Computed values

[r2SCAN with HSE06 band edges] SrSiO3 (space group Pm-3m), Si vacancy: no. of unpaired electrons for defect charge +1 = 1, no. of unpaired electrons for defect charge -1 = 3, no. of unpaired electrons for defect charge -2 = 2, no. of unpaired electrons for defect charge -3 = 1, no. of unpaired electrons for defect charge -4 = 0.00
[r2SCAN with HSE06 band edges] Y3BiO3 (space group C2/m), interstitial Y: no. of unpaired electrons for defect charge 0 = 1, no. of unpaired electrons for defect charge -1 = 2, no. of unpaired electrons for defect charge -2 = 1
[r2SCAN with HSE06 band edges] magnesium germanium nitride (space group Cm), Mg monovacancy (V_Mg), 2a (0.25, 0, 0.75) (remark: further charges may be stable): no. of unpaired electrons for defect charge +2 = 0.00, no. of unpaired electrons for defect charge 0 = 2, no. of unpaired electrons for defect charge -1 = 1, no. of unpaired electrons for defect charge -2 = 0.00
[r2SCAN with HSE06 band edges] SrSiN2 (space group P21/c), Si vacancy: no. of unpaired electrons for defect charge +2 = 0.00, no. of unpaired electrons for defect charge +1 = 1, no. of unpaired electrons for defect charge 0 = 0.00, no. of unpaired electrons for defect charge -1 = 1, no. of unpaired electrons for defect charge -3 = 1, no. of unpaired electrons for defect charge -4 = 0.00
[r2SCAN with HSE06 band edges] ordered Cd0.2Zn0.8S (space group P3m1), Li-for-Zn substitution (Li_Zn), Wyck. 1b, frac. coords. 1/3 2/3 0.1 (remark: further charges may be stable): no. of unpaired electrons for defect charge 0 = 1, no. of unpaired electrons for defect charge -1 = 0.00
[r2SCAN with HSE06 band edges] ordered Mg0.25Cd0.5Zn0.25O (space group Imma), Cd monovacancy (V_Cd), 4a (0, 0, 0): no. of unpaired electrons for defect charge -1 = 1, no. of unpaired electrons for defect charge -2 = 0.00
[r2SCAN with HSE06 band edges] RuP3 (space group P-1), N-for-P substitution (N_P), Wyckoff 2i, at 0.16 0.78 0.34 in direct coordinates: no. of unpaired electrons for defect charge 0 = 0.00, no. of unpaired electrons for defect charge -1 = 1
[r2SCAN with HSE06 band edges] KTP-type KSnO(PO4), Sn-on-K antisite (Sn_K), 4a (0.13, 0.78, 0.26) (remark: further charges may be stable): no. of unpaired electrons for defect charge +3 = 0.00, no. of unpaired electrons for defect charge +2 = 1, no. of unpaired electrons for defect charge +1 = 0.00
[r2SCAN with HSE06 band edges] Mg6Se5S (space group C2/m), interstitial H atom (H_i): no. of unpaired electrons for defect charge +1 = 0.00, no. of unpaired electrons for defect charge 0 = 1, no. of unpaired electrons for defect charge -1 = 0.00
[r2SCAN+rVV10 with HSE06 band edges] ordered Ca3BiAs0.5P0.5 (space group P21/c), Bi-on-P antisite (Bi_P): no. of unpaired electrons for defect charge +1 = 1, no. of unpaired electrons for defect charge 0 = 0.00
[r2SCAN+rVV10 with HSE06 band edges] In2TeSe4 (space group I4/m), Se-on-In antisite (Se_In) (remark: further charges may be stable): no. of unpaired electrons for defect charge +1 = 0.00, no. of unpaired electrons for defect charge 0 = 1, no. of unpaired electrons for defect charge -1 = 0.00
[r2SCAN with HSE06 band edges] K2Sn(NH2)6 (space group R-3), K monovacancy (V_K) (remark: further charges may be stable): no. of unpaired electrons for defect charge 0 = 1, no. of unpaired electrons for defect charge -1 = 0.00
[r2SCAN with HSE06 band edges] sulvanite copper niobium sulfide (space group P-43m), S self-interstitial (S_i): no. of unpaired electrons for defect charge +1 = 1, no. of unpaired electrons for defect charge 0 = 0.00
[r2SCAN+rVV10 with HSE06 band edges] ordered In0.5Al0.5As (space group R3m), Ce-for-In substitution (Ce_In): no. of unpaired electrons for defect charge 0 = 1
[r2SCAN+rVV10 with HSE06 band edges] CdAlAsSe (space group R3m), As monovacancy (V_As) (remark: further charges may be stable): no. of unpaired electrons for defect charge +3 = 0.00, no. of unpaired electrons for defect charge +1 = 0.00, no. of unpaired electrons for defect charge 0 = 1, no. of unpaired electrons for defect charge -1 = 0.00, no. of unpaired electrons for defect charge -2 = 1
[r2SCAN with HSE06 band edges] CuBO2 (space group I-42d), N-for-O substitution (N_O): no. of unpaired electrons for defect charge 0 = 1, no. of unpaired electrons for defect charge -1 = 0.00
[r2SCAN with HSE06 band edges] thortveitite (Sc2Si2O7) (space group C2/m), Sc vacancy: no. of unpaired electrons for defect charge -2 = 1, no. of unpaired electrons for defect charge -3 = 0.00
[r2SCAN with HSE06 band edges] epsilon-silver vanadium oxide, Ag monovacancy (v_Ag) (remark: further charges may be stable): no. of unpaired electrons for defect charge 0 = 1, no. of unpaired electrons for defect charge -1 = 0.00
[r2SCAN with HSE06 band edges] trilithium niobate (space group P2/c), Li self-interstitial (Li_i) (remark: further charges may be stable): no. of unpaired electrons for defect charge +1 = 0.00, no. of unpaired electrons for defect charge 0 = 1
[r2SCAN+rVV10 with HSE06 band edges] C3H12NNaO8P2 (space group P-1), S on O's site, site 2i at 0.36 0.3 0.97 (remark: further charges may be stable): no. of unpaired electrons for defect charge +1 = 1, no. of unpaired electrons for defect charge 0 = 0.00
[r2SCAN with HSE06 band edges] spinel tritin tetranitride (space group Fd-3m), C-for-N substitution (C_N): no. of unpaired electrons for defect charge +3 = 0.00, no. of unpaired electrons for defect charge +1 = 2, no. of unpaired electrons for defect charge 0 = 1, no. of unpaired electrons for defect charge -1 = 0.00
[r2SCAN with HSE06 band edges] ordered Hf0.5Ti0.5O2 (space group P-1), vanadium-for-Hf substitution (remark: further charges may be stable): no. of unpaired electrons for defect charge +1 = 0.00, no. of unpaired electrons for defect charge 0 = 1, no. of unpaired electrons for defect charge -1 = 2, no. of unpaired electrons for defect charge -2 = 3
[r2SCAN with HSE06 band edges] MgZn2O3 (space group Imm2), Cr-for-Mg substitution (Cr_Mg) (remark: further charges may be stable): no. of unpaired electrons for defect charge +2 = 2, no. of unpaired electrons for defect charge +1 = 3, no. of unpaired electrons for defect charge 0 = 4
[r2SCAN with HSE06 band edges] SrSc2F8 (space group C2/m), S-for-F substitution (S_F), at (x, y, z) = (0, 0.26, 0), Wyckoff 4g (remark: further charges may be stable): no. of unpaired electrons for defect charge +3 = 0.00, no. of unpaired electrons for defect charge +1 = 0.00, no. of unpaired electrons for defect charge 0 = 1, no. of unpaired electrons for defect charge -1 = 0.00